First-principles data

SiZrCN [P4/mmm, no. 123] by PBEsol -> unit cell volume (Z = 1) 44.02 Å³
Co₃Mn₂Si [Cmmm, no. 65] by r²SCAN -> unit cell volume (Z = 4) 268.0 Å³, volume per atom 11.17 Å³
CdMgTe₂ [R3m, no. 160] by LDA -> unit cell volume (hexagonal axes) 389.0 Å³, number of formula units Z 3
NiCoNb [Cmcm, no. 63] by r²SCAN -> unit cell volume (Z = 4) 153.6 Å³
Ir2NiGa [P4/mmm] by OFR2 -> unit cell volume (4 atoms) 51.76 Å³
ZnAg₃La₃ [C2/m, no. 12] by r²SCAN -> unit cell volume (28 atoms) 746.5 Å³
Ni3AuC [Pm-3m] by SOGGA -> unit cell volume 53.92 Å³, number of formula units Z 1, volume per atom 10.78 Å³
Mo₃Nb₂S₇Se₃ [Cm, no. 8] by r²SCAN+D3(BJ) -> unit cell volume (30 atoms) 574.6 Å³
fluorite-type Sn₂Pt [Fm3̄m, no. 225] by WC -> unit cell volume 274.9 Å³, number of formula units Z 4
MoSSe [Cm] by rev-vdW-DF2 -> unit cell volume 230.2 Å³, number of formula units Z 4, volume per atom 19.18 Å³
CrVO4 [Cmm2] by r²SCAN+U -> unit cell volume 119.0 Å³, number of formula units Z 2
SnZn₈Sr₄GeSi₆ [I4̄2m, no. 121] by r²SCAN -> unit cell volume 795.1 Å³, number of formula units Z 2
TaNb [Cmmm] by r²SCAN -> unit cell volume (4 atoms) 72.30 Å³
GaCu₅ [Cmmm, no. 65] by r²SCAN -> unit cell volume (12 atoms) 143.0 Å³, volume per atom 11.92 Å³
TiVCSi [P-3m1] by PET-OMAD-S (machine-learned potential) -> unit cell volume 94.33 Å³, number of formula units Z 2, volume per atom 11.79 Å³
PtNiRh₄La₂B₂ [I4/mmm, no. 139] by HSE06 -> unit cell volume (20 atoms) 303.3 Å³, volume per atom 15.17 Å³